Calculated properties

With HSE06+D3, we obtain for C₂H₄S₂ (space group Pna2₁) (+2.25% shear strain between [010] and [100]) (remark: doubtful: the cell may not be fully relaxed) an electron band mass of 2.42 m_0.

With PBEsol+DMFT, we obtain for B11 AuTi (space group P4/nmm) (+1.6% uniaxial strain along [001], other dimensions held) a largest long-lived d-shell local moment in the paramagnetic state of 0.113 Bohr magnetons, a largest unscreened (instantaneous) d-shell local moment of 1.659 Bohr magnetons and a quasiparticle mass enhancement of 1.153.

With r2SCAN, we obtain for Pt₂Rh₂La₅ (space group Cmce) a reflectance at a wavelength of 450 nm of 50 %, a reflectance at a wavelength of 550 nm of 51 %, a reflectance at a wavelength of 633 nm of 54 % and a reflectance at a wavelength of 650 nm of 56 %.

Calculations on p-type conduction in Pt₃DyB (space group P4mm) with HSE06 yield a largest ratio of power factor to scattering time at 300 K of 0.32 ×10¹⁰ W/(m K² s), a largest ratio of power factor to scattering time at 600 K of 0.86 ×10¹⁰ W/(m K² s) and a largest ratio of power factor to scattering time at 900 K of 1.7 ×10¹⁰ W/(m K² s).

Calculations on PS₂ (space group P2₁) with HSE06 yield a calculated lowest direct bandgap of 2.37 eV and a calculated energy gap including spin-orbit interaction of 2.37 eV.

With r2SCAN, we obtain for Pd₃Co₂ (space group R3̄m) a plasma energy ħω_p of 6.16 eV, a square root of the mean-square Fermi velocity of 4.42 ×10⁵ m/s, a resistivity–mean free path product (ρλ) of 7.35 ×10⁻¹⁶ Ω m², a ħω_p,min of 5.07 eV, a largest principal plasma frequency of 6.64 eV and a resistivity–mean free path product along the best axis of 6.00 ×10⁻¹⁶ Ω m².

Calculations on RbIF6 (space group R-3) with r2SCAN shifted to the HSE06 gap + SOC yield an energy at which direct absorption first reaches 1 per micrometre of 4.84 eV, a calculated absorption threshold measured from the band-gap energy of 0.03 eV, an energy at which direct absorption first reaches 10 per micrometre of 4.84 eV, a direct contribution to the absorption coefficient at 589 nm of 0.00 per μm and an ideal solar cell efficiency for a 0.5 μm thick absorber with direct absorption only of 0.0 %.

Calculations on FeCoSr₂O₆ (space group Cmmm) with HSE06 yield a largest sphere-integrated Fe moment magnitude of 3.32 Bohr magnetons, a largest sphere-integrated Co moment magnitude of 2.65 Bohr magnetons and a largest sphere-integrated O moment magnitude of 0.15 Bohr magnetons.

With r2SCAN+rVV10, we obtain for NH₄SnSO₄F (space group P2₁/c) a C46 of 3.2 GPa.

With r2SCAN+U, we obtain for Ga₂NiAc₃O₉ (space group P3̄m1) an EFG tensor eigenvalue Vzz for Ni of 0.13 ×10²¹ V/m², an asymmetry parameter η of the Ni EFG tensor of 0.00, a Ni quadrupolar coupling constant CQ (absolute value) of 0.490 MHz, a highest-frequency Ni NQR line of 0.245 MHz, an EFG tensor eigenvalue Vzz for Ga of -0.42 ×10²¹ V/m² and an asymmetry parameter η of the Ga EFG tensor of 0.00.

Calculations on Sr3Mg2Cu2Sb4 (space group P-3m1) with HSE06 + SOC yield an undoped Seebeck coefficient at 300 K of 346 μV K⁻¹, an undoped Seebeck coefficient at 600 K of 153 μV K⁻¹ and an undoped Seebeck coefficient at 900 K of 90 μV K⁻¹.

With r2SCAN, we obtain for SrIr3B2 (space group P6/mmm) a modulus of rigidity (G) of 138 GPa, a Young's modulus of 347 GPa, a Poisson's ratio σ of 0.25, a theoretical density of 13.9 g cm⁻³, a bulk modulus B of 235 GPa and an elastic anisotropy index Aᵁ of 0.06.

Calculations on phi-In₂Ag (-4.5% biaxial strain in the (110) plane) with LDA yield a min. optical phonon freq. at Γ (imag. as negative) of 49.65 1/cm.

With r2SCAN+rVV10, we obtain for Fm-3m HgF2(100) on Fm-3m SrS(100) an interface separation energy of 1.40 J/m², a shortest distance across the interface of 2.31 Å and an interface dipole Δ of 2.42 eV.

Calculations on HfSi (space group Cmcm) with r2SCAN yield a ⟨ε2^inter⟩ (800–2500 nm) of 38.

With r2SCAN shifted to the HSE06 gap, we obtain for PdCa₂F₆ (space group P4₂/mnm) a static index of refraction (electronic only) of 1.49, an electronic dielectric constant of 2.23, a real part of the complex refractive index at 589 nm of 1.51, a Δn (long-wavelength limit) of 0.033, a Δn at 589 nm of 0.034 and a Vd of 57.

With r2SCAN, we obtain for Ti2CoGa2 (space group I41/amd) a real permittivity ε′ at 633 nm of 5.1 and an imaginary part of the dielectric constant at a wavelength of 633 nm of 26.

With r2SCAN, we obtain for Pt₂V₃Ti₃ (space group R32) a Ti 3d PDOS at EF (states/eV/Ti atom) of 0.58, a V 3d PDOS at EF (states/eV/V atom) of 0.90 and a Pt 5d PDOS at EF (states/eV/Pt atom) of 0.20.

Calculations on La₃BaO₃ (space group C2) with r2SCAN yield a volume of 25.2 Å^3/atom.

With a dielectric-dependent hybrid + SOC, we obtain for Na0.5Ag0.5NbO3/CaSn0.5Ti0.5O3 on SrTiO3(001) a valence band offset of Na₀.₅Ag₀.₅NbO₃ with respect to CaSn₀.₅Ti₀.₅O₃ of 1.139 eV, a calculated energy gap of Na₀.₅Ag₀.₅NbO₃ of 2.487 eV and a calculated energy gap of CaSn₀.₅Ti₀.₅O₃ of 5.273 eV.

Calculations on TiNi4Pt (space group F-43m) (at 10 GPa) with PBEsol yield a reflectance R at λ = 589 nm of 64.35 %, a real part of the complex refractive index at 589 nm of 3.252, an optical constant k at λ = 589 nm of 4.290, a real part of the complex refractive index at 193 nm of 0.928 and an optical constant k at λ = 193 nm of 1.989.

Calculations on orthorhombic Mo₅TeO₁₆ with r2SCAN yield a theoretical density of 4.78 g cm⁻³, an energy relative to competing phases of 10 meV/atom and an E_coh of 5.40 eV per atom.

With r2SCAN+rVV10, we obtain for Ag₃La₃Sb₄ (space group I4̄3d) a mean Bader charge on lanthanum atoms of 1.58 e, a mean Bader charge on silver atoms of -0.52 e and a mean Bader charge on antimony atoms of -0.80 e.

With r2SCAN, we obtain for Sr5In2Ge (space group I4/mcm) a plasma energy ħω_p of 1.77 eV, a square root of the mean-square Fermi velocity of 2.50 ×10⁵ m/s, a resistivity–mean free path product (ρλ) of 42.6 ×10⁻¹⁶ Ω m², a ħω_p,min of 1.07 eV, a largest principal plasma frequency of 2.03 eV and a resistivity–mean free path product along the best axis of 32.6 ×10⁻¹⁶ Ω m².